Simulation summary

## In2GaAlSe4 (C2), +1.5% biaxial strain in the (001) plane
DFT-PBEsol results
softest optical mode frequency at q = 0 (negative if unstable): 28.81 cm⁻¹
direction-averaged optical dielectric constant: 10.60
static refractive index n(0) averaged over directions: 3.255

## rutile magnesium difluoride (No. 136), (110) plane strained biaxially by +1%
DFT-PBEsol results
softest optical mode frequency at q = 0 (negative if unstable): 90.72 cm⁻¹
direction-averaged optical dielectric constant: 2.038
static refractive index n(0) averaged over directions: 1.427
experimental value: unstrained MgF2 (P42/mnm): refractive index 1.378 (293 K); unstrained MgF2 (rutile, P42/mnm): electronic permittivity 1.9

## Hf₂Pt₂GeSn (No. 160)
DFT-PBEsol results
softest optical mode frequency at q = 0 (negative if unstable): 74.73 cm⁻¹
direction-averaged optical dielectric constant: 16.70
static refractive index n(0) averaged over directions: 4.087

## SnPbSi₂Te₆ (No. 149)
r2SCAN+rVV10 results
softest optical mode frequency at q = 0 (negative if unstable): 27.78 cm⁻¹

## Ag₂HgGeS₂Te₂ (No. 5), ε = -4.5% along [010], all other strain components zero
DFT (r2SCAN) results
softest optical mode frequency at q = 0 (negative if unstable): 23.39 cm⁻¹

## Ag₂Al₂S₂TeSe (No. 1)
DFT (r2SCAN) results
softest optical mode frequency at q = 0 (negative if unstable): 32.54 cm⁻¹
direction-averaged optical dielectric constant: 6.090
static refractive index n(0) averaged over directions: 2.468

## BaSr2NiO4 (C2/c)
DFT-PBEsol results
softest optical mode frequency at q = 0 (negative if unstable): 72.19 cm⁻¹

## Zr₃MnO (No. 221), -3% uniaxial strain parallel to [110]
DFT (r2SCAN) results
softest optical mode frequency at q = 0 (negative if unstable): 140.5 cm⁻¹